Computed values

crystal  space group  method  unit-cell volume [Å³]  number of formula units Z
Ti2VRu6Ge3  I4/mmm  PBEsol  322.8  2